Calculated properties

Task: estimate the EV93 result for AuYO₂ in R-3m, No. 166.
Answer: optical extinction coefficient at a wavelength of 193 nm 1.012, polarization-averaged long-wavelength refractive index 2.268 and extraordinary minus ordinary refractive index -0.083